Simulation summary

## Rb3K(TeO3)2 (P-3m1, #164)
DFT (r2SCAN) results
density of states effective mass for electrons: 2.1 m0
NC (300 K): 7.4e+19 cm⁻³
energy difference between the first and second conduction bands: 0.77 eV
effective mass of holes: 9.7 m0
valence-band density-of-states effective mass: 8.2 m0
effective DOS Nv (T = 300 K): 5.9e+20 cm⁻³

## CsLuFeO3 (Cmcm, #63)
r2SCAN+U results
density of states effective mass for electrons: 0.77 m0
NC (300 K): 1.7e+19 cm⁻³
gap to the next-higher conduction band in the same spin channel: 0.15 eV
effective mass of holes: 2.8 m0
valence-band density-of-states effective mass: 4.8 m0
effective DOS Nv (T = 300 K): 2.6e+20 cm⁻³

## BaDy2NiO5 (Immm, #71)
r2SCAN+U results
density of states effective mass for electrons: 0.77 m0
NC (300 K): 1.7e+19 cm⁻³
gap to the next-higher conduction band in the same spin channel: 0.73 eV
effective mass of holes: 1.6 m0
valence-band density-of-states effective mass: 2.5 m0
effective DOS Nv (T = 300 K): 1e+20 cm⁻³

## ZnCr2(PO4)2 (C2/c, #15)
r2SCAN+U results
density of states effective mass for electrons: 2.3 m0
NC (300 K): 8.7e+19 cm⁻³
gap to the next-higher conduction band in the same spin channel: 0.00 eV
energy separation to the opposite-spin conduction band minimum: 0.15 eV
effective mass of holes: 18 m0
valence-band density-of-states effective mass: 9.6 m0

## Sr2InUS6 (R3)
r2SCAN+rVV10 results
density of states effective mass for electrons: 6.0 m0
NC (300 K): 3.7e+20 cm⁻³
gap to the next-higher conduction band in the same spin channel: 0.13 eV
valence-band density-of-states effective mass: 28 m0
effective DOS Nv (T = 300 K): 3.7e+21 cm⁻³
energy separation to the next valence band of the same spin: 0.50 eV

## NiTa2O6 (P42/mnm)
r2SCAN+U results
density of states effective mass for electrons: 3.3 m0
NC (300 K): 1.5e+20 cm⁻³
gap to the next-higher conduction band in the same spin channel: 0.00 eV
effective mass of holes: 2.2 m0
valence-band density-of-states effective mass: 2.1 m0
effective DOS Nv (T = 300 K): 7.5e+19 cm⁻³

## FrAm(SeO4)2 (P-1, #2)
DFT (r2SCAN) results
density of states effective mass for electrons: 13 m0
NC (300 K): 1.2e+21 cm⁻³
gap to the next-higher conduction band in the same spin channel: 1.73 eV
energy separation to the opposite-spin conduction band minimum: 1.94 eV
effective mass of holes: 11 m0
valence-band density-of-states effective mass: 8.7 m0

## Cs2Au2Se3 (C2/c, #15)
r2SCAN+rVV10 results
density of states effective mass for electrons: 2.3 m0
NC (300 K): 9e+19 cm⁻³
energy difference between the first and second conduction bands: 0.59 eV
effective mass of holes: 1.7 m0
valence-band density-of-states effective mass: 5.1 m0
effective DOS Nv (T = 300 K): 2.9e+20 cm⁻³